Crystal  Symmetry  Case  Functional  Remark  Result
WOBr4  I4  Se on Br's site  r2SCAN+rVV10 with HSE06 band edges  further charges may be stable  number of unpaired electrons (q = +3) 0.00; number of unpaired electrons (q = +1) 0.00; number of unpaired electrons (q = 0) 1; number of unpaired electrons (q = -1) 0.00
La3Au2  I4/mmm  -  HSE06  doubtful: it relaxed to a cell whose proportions differ from the given one's by over 8%; without LO-TO splitting  highest optical phonon frequency at Γ 105 cm^-1
Zr3CoNiIrAl3  P-6  (11-20)-oriented surface, top layer 2 Al, then CoNiIr  r2SCAN  -  work function 4.20 eV
NaTmS2  R-3m  conduction electrons  HSE06  -  absolute Seebeck coefficient S(T = 900 K) at doping level N = 1e+18 cm⁻³ -675 μV K⁻¹; absolute Seebeck coefficient S(T = 900 K) at doping level N = 1e+19 cm⁻³ -477 μV K⁻¹; absolute Seebeck coefficient S(T = 900 K) at doping level N = 1e+20 cm⁻³ -282 μV K⁻¹; absolute Seebeck coefficient S(T = 900 K) at doping level N = 1e+21 cm⁻³ -115 μV K⁻¹
ZrTi2O  Cmmm  -  r2SCAN  -  crystallographic density Dx 5.69 g/cm³; energy relative to competing phases -30 meV per atom; cohesive energy per atom 6.02 eV per atom; density of states at the Fermi energy 0.58 per eV per atom
C11H11CdN3O8  P-1  -  HSE06  -  calculated energy gap 3.12 eV
Li4Sr3Ge2N6  C2/m  -  r2SCAN  -  shear modulus 59.1 GPa; E 146 GPa; transverse contraction ratio 0.23; crystallographic density Dx 4.46 g/cm³; B 90.8 GPa; A^U 0.24
LaY2Sn  P4/mmm  -  r2SCAN  -  CIE L* 78; CIELAB a* -2; yellowness (b*) 9; colour coordinate C* (CIELAB) 9
Pb2CuPuO8  C2/m  -  r2SCAN+U  -  energy above hull (E_hull) 48 meV per atom; crystallographic density Dx 8.47 g/cm³; formation energy per atom including spin-orbit coupling -1.533 eV per atom
LaY15O24  C2  -  r2SCAN  -  first-order pressure coefficient of the electronic gap 23.5 meV/GPa; calculated dE_g/d ln V -3.43 eV; calculated V(∂Eg^dir/∂V) -3.83 eV; B 146 GPa
Ba6Cu2Sn7  C2/m  -  r2SCAN  -  ρλ figure of merit along the worst transport axis 103 ×10⁻¹⁶ Ω m²
Zn4SeS3  R3m  nitrogen substituting for selenium  r2SCAN with HSE06 band edges  -  (0/1-) level relative to the valence band maximum 0.13 eV; (0/1-) level's depth below the conduction band minimum 2.59 eV
Pm-3m NiAl(110) on Pm-3m BaSnO3(100), fit 2  -  -  r2SCAN+rVV10  this method failed a lab check: work of separation  work of separation 2.21 J/m2
Ba2Y(CO3)2F3  Pbcn  sulfur substituting for fluorine, site 8d at 0.09 0.15 0.58  r2SCAN with HSE06 band edges  further charges may be stable  E_ZPL (electron capture, initial charge 0) 4.63 eV; Franck–Condon relaxation energy on electron trapping by the 0 charge state 1.03 eV; mean energy of the phonons coupled to electron capture by a center of charge 0 53 meV; Huang–Rhys factor (lower bound) for electron capture in the 0 charge state 19.3; classical electron capture barrier for charge state 0 3.14 eV; peak emission energy Eem for electron capture at charge 0 (if radiative) 3.60 eV
barium disulfide  C2/c  bromine substituting for sulfur, in the growth that favours it most  r2SCAN+rVV10 with HSE06 band edges  -  energy of formation for net charge +1 with the electron chemical potential at the VBM 0.07 eV; energy of formation for net charge 0 with the electron chemical potential at the VBM 1.60 eV; energy of formation for net charge -1 with the electron chemical potential at the VBM 3.31 eV
Ag2SiS3  P21/c  -  PBEsol  -  bulk modulus K 46 GPa
cinnabar-type mercuric selenide  P3221  fluorine substituting for selenium, in the growth that favours it most  r2SCAN+rVV10 with HSE06 band edges  -  energy of formation for net charge +1 with the electron chemical potential at the VBM -0.11 eV; energy of formation for net charge -1 with the electron chemical potential at the VBM 1.76 eV
ZrTi2Ni4Sb4  I-42m  -  r2SCAN + spin-orbit coupling  The undoped crystal's own electrons and holes change the coefficient by 10 μV/K or more up to 10¹⁸ per cm³ at 600 K and up to 10¹⁹ at 900 K, and the second set's often at heavier doping and lower temperature too. Those values, of which some even have their sign reversed, hang on the gap, and on giving electrons and holes the same relaxation time. HSE06 gives these bands a gap of 0.92 eV  thermopower of the undoped material at 600 K assuming DOS-proportional scattering -534 μV K⁻¹; thermopower of the undoped material at 900 K assuming DOS-proportional scattering -388 μV K⁻¹
hexagonal BaTiO3  P63/mmc  Ba vacancy, site 4f at 1/3 2/3 0.1  r2SCAN with HSE06 band edges  The perfect crystal gains by a distortion that a defect or a carrier set off in another calculation, so it is probably unstable at 0 K, and these numbers are for the undistorted form  (2+/2-) level relative to the valence band maximum 1.00 eV; (2+/2-) level's depth below the conduction band minimum 2.32 eV
Zr2AgIn  Pmmm  -  r2SCAN  -  λep 0.481; 300 K electron mean free path 4.777 nm
BaTiOF4  C2/c  -  r2SCANh, of the electrons alone, at long wavelengths  -  birefringence magnitude 0.369; refr. index 1.738
Ti5Si2Bi  I4/mcm  -  r2SCAN  -  plasma frequency 2.35 eV; vF,rms 2.06 ×10⁵ m/s; resistivity–mean free path product (ρλ) 19.7 ×10⁻¹⁶ Ω m²; minimum plasma frequency 2.14 eV; maximum plasma energy ħω_p 2.72 eV; product of bulk resistivity and mean free path (ρ0λ) along the optimal axis 14.0 ×10⁻¹⁶ Ω m²
C8H10MnN12  P-1  -  r2SCAN+rVV10  -  energy above hull (E_hull) 242 meV per atom; cohesive energy per atom 4.70 eV per atom; crystallographic density Dx 1.77 g/cm³
K2LiAsO4  P212121  -  PBEsol  -  heat of formation -1.82 eV per atom